DFT results

Task: estimate the PBEsol+DMFT result for cubic LiScRhSb [No. 216].
Answer: largest long-lived d-shell local moment in the paramagnetic state 0.025 μ_B and maximum instantaneous local moment of a d shell 1.125 μ_B

Task: estimate the r2SCAN+rVV10 result for orthorhombic MgGa₂GeN₄ [No. 31].
Answer: mean atomic volume 11 Å3/atom

Q: What does r2SCAN shifted to the HSE06 gap give for RaTa2O6 [Pbam]?
A: The threshold energy for direct absorption of 1 per micrometer is 5.02 eV, the calculated offset of the absorption onset above the band gap is 0.71 eV, the threshold energy for direct absorption of 10 per micrometer is 5.23 eV, the direct optical absorption coefficient α at λ = 589 nm is 0.00 per μm and the photovoltaic efficiency limit of a 0.5 μm film from direct optical transitions is 0.0 %.

Q: What does r²SCAN give for trigonal ordered Mg₀.₂Zn₀.₈S(11-20) [No. 156]?
A: The E_surf is 0.5 J m⁻².

Q: What does GGA-PBEsol give for hexagonal SrInAs [No. 187]?
A: The near-Fermi-level density of states (DOS, window half-width ≈ 0.2 eV) is 0.406 states/eV per atom and the average Fermi velocity is 5.899 10⁵ m/s.

Q: What does HSE give for rhombohedral K₂CaHgBr₆ [No. 146]?
A: The calculated band-gap energy is 3.3 eV.

Q: What does r2SCAN+U+rVV10 give for PbCdMnCl6 [P-31c]?
A: The lead 6s occupation number per atom is 2.0, the centroid of the occupied Pb 6s PDOS (E_VBM = 0) is -6.22 eV, the lead 6p occupation number per atom is 1.2, the cadmium 4d occupation number per atom is 10, the centroid of the occupied Cd 4d PDOS (E_VBM = 0) is -7.23 eV and the manganese 3d occupation number per atom is 5.2.

Q: What does r2SCAN+rVV10 give for orthorhombic SrSnSe₃ [No. 62]?
A: The formation energy per atom is -1.2 eV/atom.

Q: What does v2-sregTM give for hexagonal ordered Ti₂Sn₀.₅Si₀.₅C [No. 187] (uniaxial [11-20] strain of +0.5%)?
A: The near-Fermi-level density of states (DOS, window half-width ≈ 0.2 eV) is 0.408 states/eV per atom.

Task: estimate the r2SCAN+rVV10 result for monoclinic ordered CuGaTe₁.₅Se₀.₅(1 1 -1) [No. 5] (CuGaTeSe-terminated, with CuTe beneath, from the bulk band edges).
Answer: E_vac − E_VBM 4.8 eV

Q: What does r²SCAN give for tetragonal SrCoRuSi₂ [No. 119]?
A: The spectral position of the reflectivity minimum is 470 nm and the reflectance at the dip is 37 %.

Task: estimate the HSE result for rhombohedral Cu₃TaTeSe₃ [No. 160].
Answer: calculated band-gap energy 2.2 eV

Task: estimate the GW (G0W0@r2SCAN) result for monoclinic ordered Y₂Hf₁.₅Zr₁.₅O₉ [No. 8] (at a pressure of 2.5 GPa).
Answer: calculated min. direct gap 4.476 eV

Q: What does r2SCAN+rVV10 give for Mg2SiTe4 [I-42m]?
A: The mean atomic volume is 34 Å3/atom.

Task: estimate the r2SCAN+rVV10 result for rhombohedral Cs₄CaCl₆ [No. 167].
Answer: principal EFG component Vzz at the Ca site -0.034 ×10²¹ V/m², EFG asymmetry parameter η at the Ca site 0.00, magnitude of CQ(Ca) 0.034 MHz, highest ν_NQR(Ca) 0.007 MHz, principal EFG component Vzz at the Cl site 2.07 ×10²¹ V/m² and EFG asymmetry parameter η at the Cl site 0.48

Q: What does r²SCAN give for monoclinic Co₂Rh₃Ir₄ [No. 12]?
A: The plasma energy ħω_p is 4.35 eV, the √⟨v_F²⟩ is 3.10 ×10⁵ m/s, the product of resistivity and mean free path is 9.43 ×10⁻¹⁶ Ω m², the smallest intraband plasma frequency is 2.79 eV, the ωp,max is 5.98 eV and the electrical resistivity times electron mean free path (ρ·λ) for transport along the best axis is 5.47 ×10⁻¹⁶ Ω m².

Q: What does r2SCAN+rVV10 give for orthorhombic Na₂Pa₂Te₅ [No. 64]?
A: The μ_Pa is 0.97 μ_B.

Q: What does r²SCAN give for rhombohedral Y₂GeS [No. 166]?
A: The density ρ is 4.97 g/cm3, the decomposition energy (negative if stable) is 36 meV atom⁻¹, the cohesive energy of the solid is 5.46 eV/atom and the N(EF) is 0.17 per eV per atom.

Task: estimate the r2SCAN+rVV10 result for orthorhombic BaAg₂SbSe₄ [No. 23].
Answer: average Bader volume per Ag atom 22.6 Å3, average Bader volume per Ba atom 27.7 Å3, average Bader volume per Sb atom 23.5 Å3 and average Bader volume per Se atom 32.2 Å3

Q: What does r2SCAN+SOC give for hexagonal Hf₄InC₂As(11-20) [No. 187] (8.3 Å thick layer)?
A: The work function is 3.6 eV.

Q: What does r2SCAN+rVV10 give for the (001) surface of ZrP2S8 [P-4n2] (ending in half a plane of S over P, from the bulk band edges)?
A: The E_vac − E_VBM is 6.1 eV.

Q: What does GGA-PBEsol give for tetragonal Ti₃Fe₂Ga(1 1 0) [No. 123] (6.2 Å thick layer)?
A: The calculated band-gap energy is 0.0 eV.

Q: What does r²SCAN give for ilmenite-type zinc metagermanate(0001) (Zn-terminated, with 3 O beneath)?
A: The E_surf is 0.6 J m⁻².

Task: estimate the GGA-PBEsol result for cubic Cr₃W₅ [No. 229].
Answer: mean atomic volume 14 Å3/atom

Q: What does MACE-MPA-0 (machine-learned potential) give for tetragonal MgCu₂GeO₄ [No. 82]?
A: The lowest zone-center optical phonon frequency (negative if imaginary) is -42.32 1/cm.

Task: estimate the r²SCAN result for tetragonal ZrIr₂Si₂ [No. 129].
Answer: intensity reflection coefficient at 450 nm 49 %, intensity reflection coefficient at 550 nm 50 %, intensity reflection coefficient at 633 nm 43 % and intensity reflection coefficient at 650 nm 42 %

Task: estimate the HSE06 + spin-orbit coupling result for electrons in MgAl2GeN4 [I-42m].
Answer: Seebeck coefficient α for a doping density of 1e+18/cm³ at 900 K -625 μV/K, Seebeck coefficient α for a doping density of 1e+19/cm³ at 900 K -428 μV/K, Seebeck coefficient α for a doping density of 1e+20/cm³ at 900 K -238 μV/K and Seebeck coefficient α for a doping density of 1e+21/cm³ at 900 K -87 μV/K

Task: estimate the SCAN+rVV10 result for orthorhombic ordered InSe₀.₅S₀.₅ [No. 31].
Answer: calculated min. direct gap 1.796 eV

Q: What does r²SCAN give for cubic V₆FePd [No. 200]?
A: The bulk modulus K is 199 GPa.

Task: estimate the HSE06 + spin-orbit coupling result for valence-band holes in monoclinic Na(H₃PO₄)(HSO₄) [No. 4] (remark: The holes are so heavy that they may hop rather than move in bands, which the calculation assumes).
Answer: Seebeck coefficient α for a doping density of 1e+18/cm³ at 300 K 800 μV/K, Seebeck coefficient α for a doping density of 1e+19/cm³ at 300 K 601 μV/K, Seebeck coefficient α for a doping density of 1e+20/cm³ at 300 K 403 μV/K and Seebeck coefficient α for a doping density of 1e+21/cm³ at 300 K 204 μV/K

Task: estimate the r2SCAN+rVV10 result for tetragonal Ba₂Zn(1 0 1) [No. 139] (terminated by a half-occupied layer of Zn, with Ba beneath).
Answer: E_surf 0.6 J m⁻²

Q: What does SOGGA11 give for monoclinic Cr₅NiTe₈ [No. 10]?
A: The total magnetic moment per atom is 1.0 μ_B/atom.